* orthorhombic CuIrTi [Cmcm], using the ZrIrCu cell parameters: DFT (r2SCAN) lowest ω$_{opt}$(Γ) (< 0 if imaginary) 61.53 cm^-1
* w-AlN, H$_\text{i}$–N$_\text{i}$ center: hybrid DFT (HSE06) (remark: H_i–N_i(-4) may not be converged) (2-/4-) defect level above the top of the valence band 5.40 eV, (2-/4-) defect level below the bottom of the conduction band 0.20 eV
* 4H-SiC, Si$_\text{C}$–Si$_\text{C}$ center: DFT (r2SCAN) (2+/+) defect level above the top of the valence band 0.35 eV, (+/0) defect level above the top of the valence band 0.79 eV
* hexagonal Ca$_{3}$BO$_{3}$P [P6$_{3}$/mmc], holes: r²SCAN+SOC peak τ-scaled power factor σS²/τ at 300 K 40 ×10¹⁰ W/(m K² s), peak τ-scaled power factor σS²/τ at 600 K 58 ×10¹⁰ W/(m K² s), peak τ-scaled power factor σS²/τ at 900 K 67 ×10¹⁰ W/(m K² s)
* tetragonal ZnFeZr$_{2}$ [P4/mmm]: DFT (r2SCAN) mean atoms-in-molecules (AIM) charge on Zr 1.21 e, mean atoms-in-molecules (AIM) charge on Fe -1.26 e, mean atoms-in-molecules (AIM) charge on Zn -1.16 e
* orthorhombic Zn$_{2}$RhNb [Pmmn]: DFT (r2SCAN) V/N 14.9 Å³/atom
* TlSc3N2 [P63/mmc, no. 194]: DFT (r2SCAN) V/N 15.2 Å³/atom
* orthorhombic LaLiGe$_{2}$ [Pnma], point defect Al$_\text{Ge}$ (4-fold site), substituted fraction x = 1/16: DFT-PBEsol electronic density of states near the Fermi level (within about 0.4 eV) 0.296 states/eV per atom